ZrTaAl<sub>6</sub> in P4/mmm by r2SCAN meta-GGA => ⟨V<sub>Bader</sub>⟩(Zr) 16.4 Å³, ⟨V<sub>Bader</sub>⟩(Ta) 23.6 Å³, ⟨V<sub>Bader</sub>⟩(Al) 15.4 Å³
α-Cu<sub>3</sub>V<sub>2</sub>O<sub>8</sub> by r2SCAN+U => largest local moment 0.72 Bohr magnetons, μ<sub>0M</sub> 0.00 T, energy advantage of parallel spin alignment over the best alternative arrangement -5 meV per magnetic atom
DyP5 in P21/m by r2SCAN meta-GGA => per-axis rms displacement of Dy atoms from equilibrium at 0 K 0.034 angstrom, per-axis rms displacement of P atoms from equilibrium at 0 K 0.049 angstrom
Sn<sub>2</sub>MnTe<sub>4</sub> in C2/m by HSE06 hybrid DFT (remark: doubtful: it relaxed to a cell whose proportions differ from the given one's by over 8%) => net magnetization 0.7 μ_B/atom
CaBiO<sub>3</sub> in R3 by r2SCAN shifted to the HSE06 gap => theoretical E<sub>onset</sub> − E<sub>g</sub> 0.53 eV, direct absorption edge (α = 10 μm⁻¹) 2.30 eV, direct optical absorption coefficient α at λ = 589 nm 0.00 per μm, η<sub>max</sub> of an ideal 0.5 μm thick solar cell (direct transitions only) 12.0 %
orthorhombic Fe<sub>2</sub>Mo<sub>3</sub>O<sub>12</sub> by r2SCAN+U => distance to the convex hull 0.0 meV/atom, density ρ 3.49 g cm⁻³
Sc<sub>3</sub>Co<sub>8</sub>Al in R3m by r2SCAN meta-GGA => magnetic moment at the Al site -0.04 Bohr magnetons
Tl2CeU3O12 in R-3m by r2SCAN + SOC => spin splitting of the valence band 0.00 meV, VB spin-splitting coefficient α 0.00 eV Å, CB spin splitting 0.00 meV, spin-splitting coefficient α for conduction electrons 0.00 eV Å
PdCu<sub>4</sub>Zn<sub>5</sub> in P4/mmm by r2SCAN meta-GGA => bulk modulus B 139 GPa
Y<sub>5</sub>ScN<sub>6</sub> in C2/m, nitrogen interstitial, in the growth regime where the defect forms most readily by r2SCAN with HSE06 band edges (remark: further charges may be stable) => defect formation energy of the +2 charge state for E<sub>F</sub> at the valence band edge 2.19 eV, defect formation energy of the +1 charge state for E<sub>F</sub> at the valence band edge 2.37 eV, defect formation energy of the -1 charge state for E<sub>F</sub> at the valence band edge 3.54 eV
SrRhSn in P4/nmm, +3% uniaxial strain along [110] by r2SCAN meta-GGA => N(E) within ~0.2 eV of E<sub>F</sub> 0.823 states/eV per atom, strain energy E<sub>s</sub> 3.178 meV/atom, uniaxial stress (tension positive) 1.058 GPa
SbP<sub>5</sub>O<sub>14</sub> in Pnma, antimony interstitial, in the growth regime where the defect forms most readily by r2SCAN with HSE06 band edges (remark: further charges may be stable) => defect formation energy of the +5 charge state for E<sub>F</sub> at the valence band edge -10.51 eV, defect formation energy of the +4 charge state for E<sub>F</sub> at the valence band edge -8.59 eV, defect formation energy of the +3 charge state for E<sub>F</sub> at the valence band edge -7.58 eV, defect formation energy of the +2 charge state for E<sub>F</sub> at the valence band edge -3.54 eV, defect formation energy of the +1 charge state for E<sub>F</sub> at the valence band edge -0.89 eV
La<sub>2</sub>Pd<sub>3</sub>CuGa<sub>4</sub> in P-4m2 by r2SCAN meta-GGA => E<sub>f</sub> -0.8 eV atom⁻¹
C7H4NiO2S7 in C2/c, at 4 GPa by r2SCAN+D3(BJ) => softest optical mode frequency at q = 0 (negative if unstable) 52.31 cm⁻¹
Mg<sub>2</sub>ScCu<sub>9</sub> in C2/m, neutral antisite copper on the magnesium sublattice, supercell size: 36 atoms by DFT (PBEsol) => N(E) within ~0.4 eV of E<sub>F</sub> 0.465 states/eV per atom
Mg<sub>4</sub>ZnTa<sub>3</sub>N<sub>8</sub> in R-3m by r2SCAN meta-GGA => N(E<sub>F</sub>) including spin-orbit coupling 0.17 per eV per atom, cohesive energy with SOC 5.46 eV atom⁻¹